Task: estimate the r2SCAN meta-GGA result for the Sc-Zr-Rh compound ScZr2Rh (I4/mmm).
Answer: real permittivity ε′ at 633 nm -4.6 and imaginary part of the relative permittivity at 633 nm 20